r²SCAN predicts that Th3SnC (Pm-3m) has a unit cell volume (5 atoms) of 130.7 Å³. r²SCAN predicts that Sm3InC (Pm-3m) has a cell volume (5 atoms) of 128.9 Å³ and a volume per atom of 25.78 Å³.